Computed values

Compound & Symmetry & System & Functional & Density of states within about 0.2 eV of the Fermi level [states/eV per atom] \\
\hline
Zr$_3$Ru$_2$Si$_4$ & C2/m & - & HSE12 & 0.296 \\
HfTaNbC$_3$ & Imm2 & -1.5% [100] uniaxial strain & BEEF-vdW & 0.303 \\